hexagonal Pd2TiIn (P63/mmc) by r2SCAN -> conventional cell volume 138.2 Å³, number of atoms in the cell 8
orthorhombic Mg2Pd8Se (Immm) by r2SCAN -> unit-cell volume 347.4 Å³, number of formula units Z 2, volume per atom 15.79 Å³
B2 MgAu by r²SCAN+D4 -> unit cell volume (2 atoms) 34.47 Å³
Na2PtH6 (Fm-3m) by PBE -> volume of the unit cell 398.5 Å³, number of atoms in the cell 36
cubic SrUF6 (Fm-3m) by r²SCAN+U -> volume of the conventional unit cell (Z = 4) 781.8 Å³, volume per atom 24.43 Å³
orthorhombic VW3 (Immm) by SevenNet-l3i5 (machine-learned potential) -> unit cell volume (Z = 2) 124.2 Å³, volume per atom 15.53 Å³
PtSSe (P1) by PBE+D3(BJ) -> volume of the unit cell 222.2 Å³, number of formula units Z 4
ScTi2Mo2Tc2 (R-3m) by r2SCAN -> unit cell volume (hexagonal axes) 332.6 Å³, number of atoms in the cell 21
trigonal PbCdSnTe3 (P3m1) by PBEsol -> cell volume 181.3 Å³, number of formula units Z 1
X2-Sc2SiO5 by PBE0 -> conventional cell volume (64 atoms) 751.4 Å³
trigonal Mg8S3Se3Te2 (P3m1) by PET-OMat-S (machine-learned potential) -> unit cell volume 433.8 Å³, number of formula units Z 1
tetragonal Sr2Cu2MgO2Se2 (I4/mmm) by MACE-MPA-0 (machine-learned potential) -> volume of the unit cell 308.1 Å³, number of formula units Z 2
orthorhombic ZrSnSe4 (Imma) by PBE -> volume of the unit cell 665.7 Å³, number of formula units Z 4
trigonal MnRhTeO6 (P-31c) by r²SCAN+U -> volume of the unit cell 204.1 Å³, number of formula units Z 2
rhombohedral MgZn3S2Te2 (R3m) by PET-OMAD-S (machine-learned potential) -> cell volume (hexagonal axes) 584.5 Å³, number of formula units Z 3
hexagonal AuRhSe2 (P63/mmc) by r2SCAN -> unit cell volume 175.9 Å³, number of atoms in the cell 8, volume per atom 21.99 Å³
monoclinic Ge2SiC (Cm) by r2SCAN -> cell volume V (Z = 4) 279.9 Å³, volume per atom 17.49 Å³
rhombohedral Pb3HgMgTe5 (R3m) by PBE -> conventional cell volume (hexagonal axes) 971.9 Å³, number of atoms in the cell 30, volume per atom 32.40 Å³
fluorite-type NiSi2 by r2SCAN -> conventional cell volume 156.0 Å³, number of formula units Z 4
tetragonal La47NbAl16 (I4/mmm) by PBEsol -> volume of the conventional unit cell 3689 Å³, number of formula units Z 2
Ca6Au5Zn (Immm) by r2SCAN -> volume of the conventional unit cell 564.5 Å³, number of formula units Z 2
hexagonal WSSe (P-6m2) by PBE+D3(BJ) -> unit-cell volume 111.4 Å³, number of formula units Z 2
Y3RhAl3Sn2 (P-62m) by HSE06 -> volume of the unit cell (Z = 1) 194.8 Å³
tetragonal PbSn4S5 (I4/mmm) by PET-OMAD-S (machine-learned potential) -> conventional cell volume (Z = 2) 480.9 Å³